formula  symmetry  theory  result
ScAuAg$_2$  #99  SevenNet-0 (machine-learned potential)  lowest ω$_{opt}$(Γ) (< 0 if imaginary) 68.57 cm-1
Ba$_3$B$_6$O$_{11}$F$_2$  #4  r2SCAN  stiffness matrix element C$_{46}$ 12.0 GPa